At the DFT-PBEsol level, monoclinic BrF3PdRbTl (Pm, monoclinic) (remark: doubtful) shows a hole effective mass (harmonic mean over directions) of 2.643 m_e.
At the optB88-vdW level, Cd2Sn2S3Se (R3m) (remark: doubtful: the gap is so narrow that the bands may be inverted) shows a hole effective mass (harmonic mean over directions) of 0.328 m_e.
At the DFT (LDA) level, rhombohedral Li3SSbSe3 (R3m, rhombohedral) shows a hole effective mass (harmonic mean over directions) of 1.343 m_e.
At the DFT (LDA) level, monoclinic As2C2F12N2Te4 (P21/c, monoclinic) (P = 2 GPa) (remark: doubtful) shows a hole effective mass (harmonic mean over directions) of 3.082 m_e.